r²SCAN+U gives Sr2Cu2FeAlO7 (Ima2) a distance to the next valence band of its spin of 0.00 eV.
r²SCAN gives AgF3 (Pnma) a distance to the next valence band of its spin of 0.00 eV.
r²SCAN+U+rVV10 predicts that WTeBr9 (P2_1/m) has a distance to the next valence band of its spin of 0.08 eV.
r²SCAN+U+rVV10 predicts that K2PbMnBr6 (R-3) has a distance to the next valence band of its spin of 0.15 eV.
r²SCAN predicts that CsCmNb2O7 (Pmc21) has a distance to the next valence band of its spin of 0.27 eV.
r²SCAN+U predicts that CsK2VF6 (P21/c) has a distance to the next valence band of its spin of 0.00 eV.
r²SCAN gives Ba2OsO5(OH) (Cm) a distance to the next valence band of its spin of 1.57 eV.
r²SCAN+rVV10 predicts that C14H14CoN2O8 (P-1) has a distance to the next valence band of its spin of 0.11 eV.
r²SCAN+U gives monoclinic Li2Mn(SO4)2 a distance to the next valence band of its spin of 0.13 eV.
r²SCAN+U gives CaCoCmO4 (I4mm) a distance to the next valence band of its spin of 0.00 eV.
r²SCAN+U predicts that NiGa2GeO6 (C2/c) has a distance to the next valence band of its spin of 0.00 eV.
r²SCAN predicts that Li2NbVS4 (P-6m2) has a distance to the next valence band of its spin of 0.20 eV.
r²SCAN+U predicts that LiCoAsO4 (P2_1/m) has a distance to the next valence band of its spin of 0.19 eV.
r²SCAN+rVV10 predicts that Rb5P4 (C2/m) has a distance to the next valence band of its spin of 0.55 eV.
r²SCAN predicts that Pu2PoO6 (P-3m1) has a distance to the next valence band of its spin of 0.05 eV.
r²SCAN predicts that RbBiCu2F8 (I422) has a distance to the next valence band of its spin of 0.00 eV.
r²SCAN predicts that EuTiF6 (Fm-3m) has a distance to the next valence band of its spin of 0.00 eV.
r²SCAN+U+rVV10 gives CrH2F2 (C2/m) a distance to the next valence band of its spin of 0.00 eV.
r²SCAN+U+rVV10 predicts that Cs2TlMn2Cl7 (I4/mmm) has a distance to the next valence band of its spin of 0.00 eV.
r²SCAN+U+rVV10 predicts that TlCuCoCl6 (P1) has a distance to the next valence band of its spin of 0.15 eV.
r²SCAN+U gives Ti13O22 (P-1) a distance to the next valence band of its spin of 0.01 eV.
r²SCAN+U gives LiCeSn2Br8 (P2/m) a distance to the next valence band of its spin of 0.10 eV and a distance to the valence top of the other spin of 0.08 eV.